Simulation summary

| compound | space group | functional | unit cell volume [Å³] | number of formula units Z |
|---|---|---|---|---|
| Cs3P | P6/mmm, #191 | LDA | 228.9 | 1 |